G₀W₀@r2SCAN (with r2SCAN's spin-orbit coupling added) predicts that Tl4SnS3 in P21/c, No. 14 has a minimum vertical band gap from one-shot GW with spin-orbit coupling of 1.27 eV and a computed energy difference between the lowest direct and fundamental quasiparticle gaps (G₀W₀ including spin–orbit coupling) of 0.10 eV.